Calculated properties

| compound | symmetry | functional | remark | result |
|---|---|---|---|---|
| Cu2Nb | P6/mmm | DFT-r2SCAN | - | total magnetic moment per formula unit 0.00 μB |
| InSr3 | P4/mmm | DFT-r2SCAN | - | magnetic moment 0.23 μB per formula unit |
| ReRbCl6 | R-3 | rev-vdW-DF2 | - | total magnetic moment per formula unit 2.0 μB |
| VAgF5 | Pnma | PBE+U | - | total magnetic moment per formula unit 0.00 μB |
| AlMgAsTe | Pca21 | r²SCAN+rVV10 | - | magnetic moment per formula unit 0.00 μB |
| tetragonal barium tungstate | - | r²SCAN0 | - | total magnetic moment 0.00 μB per formula unit |
| Ni9PtFe2 | P-3m1 | DFT-PBE | another spin order may be lower | net magnetic moment per formula unit 11.70 μB |
| NiV3Y2 | C2 | DFT-r2SCAN | - | net magnetic moment 0.00 μB per formula unit |